Simulation summary

CaIrP (110) surface (I4₁md), 11.7 Å thick film; vdW-DF2; mean density of states in a window of roughly ±0.2 eV centred on EF 0.357 states/eV per atom
CaLaO2 (R-3m); r²SCAN; E_form -3.06 eV/atom
Sc₂Ir₅GaB₂ (P4/mbm); r²SCAN; reflectivity for light of wavelength 450 nm 48 %; reflectivity for light of wavelength 550 nm 49 %; reflectivity for light of wavelength 633 nm 49 %; reflectivity for light of wavelength 650 nm 49 %
KGaTe₂ (I4̄2d); HSE06+D3; magnetic moment 0.00 Bohr magnetons per atom
cesium fluorosulfate (P2₁/c); r²SCAN; principal component of the electric field gradient at the cesium site 1.62 ×10²¹ V/m²; asymmetry parameter of the electric field gradient at Cs 0.78; Cs NQCC (absolute value) 0.134 MHz; Cs NQR frequency ν_NQR (highest line) 0.027 MHz; principal component of the electric field gradient at the sulfur site 10.2 ×10²¹ V/m²; asymmetry parameter of the electric field gradient at S 0.03
Lu₃N₂ (R3̄m); HSE; volume 16.8 Å^3/atom
TlSbO₂ (C2/c), calculated at 300 K; r²SCAN+rVV10; cutoff frequency for 50% of the phonon heat transport 32 cm^-1; cutoff frequency for 90% of the phonon heat transport 337 cm^-1
beta-gallium(III) oxide, Na-for-Ga substitution, Wyckoff 4i, at 0.34 0 0.19 in direct coordinates; r²SCAN with HSE06 band edges (remark: further charges may be stable); unpaired electron count at charge -1 1; unpaired electron count at charge -2 0.00